Formula, Space group, Functional, ħω_p [eV], Fermi-surface rms average of v_F [×10⁵ m/s], ρλ [×10⁻¹⁶ Ω m²], Minimum plasma energy ħω_p [eV], Plasma frequency along the direction where it is highest [eV], Product of bulk resistivity and mean free path (ρ_0λ) along the optimal axis [×10⁻¹⁶ Ω m²]
tetragonal In₃RhSc₄, P4/mmm, r2SCAN meta-GGA, 3.65, 4.42, 18.5, 3.12, 3.89, 15.9
rhombohedral PtCo₂Sc₄, R-3m, r2SCAN meta-GGA, 3.20, 3.49, 17.8, 3.13, 3.32, 16.5
Sr2In5Sn, I4mm, r2SCAN meta-GGA, 4.03, 7.36, 23.9, 3.88, 4.11, 23.9
Mg2Pt2In, C2/c, r2SCAN meta-GGA, 4.21, 6.86, 20.9, 3.47, 5.04, 15.7
TaZn2Al, P4/mmm, r2SCAN meta-GGA, 5.27, 8.78, 16.7, 5.17, 5.32, 16.5
Y4PdSi3, Pmm2, r2SCAN meta-GGA, 2.59, 3.39, 27.7, 1.61, 3.54, 16.7
tetragonal Zn₄IrRh₅, P4/mmm, r2SCAN meta-GGA, 5.07, 5.15, 10.6, 3.16, 5.80, 7.95
tetragonal Fe₂CeGe₂, I4/mmm, r2SCAN meta-GGA, 2.24, 3.02, 31.3, 1.75, 2.45, 26.0
tetragonal IrLaGe₃, I4mm, r2SCAN meta-GGA, 3.77, 6.27, 22.1, 3.56, 4.16, 17.5
monoclinic Ga₂AgMg₂, C2/m, r2SCAN meta-GGA, 6.43, 10.6, 13.2, 5.70, 7.33, 10.8
orthorhombic SnInLa₄O, Cmcm, r2SCAN meta-GGA, 1.94, 2.30, 33.6, 1.82, 2.12, 27.6
orthorhombic AlAu, Pnma, r2SCAN meta-GGA, 6.61, 11.4, 13.4, 5.35, 7.98, 9.92
YMnIrSi2, I-4m2, r2SCAN meta-GGA, 2.44, 3.45, 30.9, 2.40, 2.47, 29.9
tetragonal Pt₄Pd₄Co, I4/mmm, r2SCAN meta-GGA, 5.71, 4.34, 7.99, 5.58, 5.78, 7.94
orthorhombic WV₂Nb₂, Cmcm, r2SCAN meta-GGA, 4.36, 3.40, 9.77, 2.69, 5.75, 6.06
rhombohedral RhCo₂Sc₄, R-3m, r2SCAN meta-GGA, 2.22, 3.22, 35.0, 2.18, 2.31, 34.4